Simulation summary

HSE06 hybrid DFT run on Zn5Au (P2_1/m), (010)-oriented surface, 16.0 Å film finished: electron work function = 4.05 eV